First-principles data

| Formula | Symmetry | Case | Functional | Remark | Result |
|---|---|---|---|---|---|
| Ba₆Sc₂Ga₄O₁₅ | No. 13 | - | r²SCAN | - | energy above hull 3 meV/atom; cohesive energy 5.63 eV/atom; density 5.71 g/cm³ |
| Ni₅ZrO₄(BO₃)₂ | No. 26 | - | r2SCAN+U | - | electron mass (along a) 0.75 m_e; electron mass (along c) 8.4 m_e |
| MgY₃C | No. 221 | using the MgY₃O cell parameters | r²SCAN | - | lowest optical phonon at the zone centre (negative if imaginary) 99.21 cm⁻¹ |
| Ra₄GeSiS₈ | No. 26 | potassium dopant on a radium site (K(Ra)) | r2SCAN+rVV10, against HSE06's band edges | - | defect's deepest level, from the nearer band edge 0.66 eV; defect's acceptor level, above the valence-band top 0.66 eV; defect's classical barrier to capture 1.28 eV |
| Li₅TaO₅ | No. 12 | vacant oxygen site (Va(O)), on the 4i (0.16, 0, 0.82) site | r2SCAN with HSE06 band edges | - | zero phonon line (hole capture at charge +1) 3.75 eV; relaxation energy (hole capture at charge +1) 1.28 eV; mean phonon energy (hole capture at charge +1) 66 meV; lower bound on the Huang Rhys factor (hole capture at charge +1) 19.6; classical barrier to nonradiative capture (hole capture at charge +1) 1.18 eV; emission peak if radiative (hole capture at charge +1) 2.47 eV |
| AgIrS₂ | No. 11 | electron carriers | r2SCAN + SOC | The undoped crystal's own electrons and holes change the coefficient by 10 μV/K or more up to 10¹⁸ per cm³ at 900 K, and the second set's often at heavier doping and lower temperature too. Those values hang on the gap, and on giving electrons and holes the same relaxation time. r2SCAN usually makes a gap too narrow. HSE06 gives these bands a gap of 1.82 eV | Seebeck coefficient at 300 K (doping 1e+18 per cm³) -525 μV/K; Seebeck coefficient at 300 K (doping 1e+19 per cm³) -329 μV/K; Seebeck coefficient at 300 K (doping 1e+20 per cm³) -149 μV/K; Seebeck coefficient at 300 K (doping 1e+21 per cm³) -40 μV/K |
| Sr₃SnTe₄ | No. 123 | - | r2SCAN+rVV10 | - | electron mass (in the ab plane) 0.14 m_e; electron mass (along c) 4.3 m_e |
| β-In0.25Ga1.75O3/β-Al0.5In0.5GaO3 on β-Ga2O3(010) | - | - | a dielectric-dependent hybrid + SOC | this method failed a lab check: barrier for holes | hole barrier from the first layer into the second -0.257 eV |
| AgSe | No. 15 | - | r²SCAN | - | resistivity times mean free path along worst axis 52.1 ×10⁻¹⁶ Ω m² |
| Sc₂Mg₂Tc | No. 139 | - | r²SCAN | - | electrons per atom (filled shells, Sc 3d) 1.9; band centre from the Fermi level (filled shells, Sc 3d) -1.33 eV; electrons per atom (filled shells, Tc 4d) 6.5; band centre from the Fermi level (filled shells, Tc 4d) -1.38 eV |
| Ru₂Ir₂Co | No. 71 | - | PET-OMat-S (machine-learned potential) | - | lowest optical phonon at the zone centre (negative if imaginary) 108.0 cm⁻¹ |
| a-Te₀.₆₃Sb₀.₁₉Ge₀.₁₈ | - | - | r2SCAN+rVV10 | a learned potential made the glass; this method failed its lab check; its conductivities tend to be low | Allen-Feldman thermal conductivity (600 K) 0.153 W/(m K) |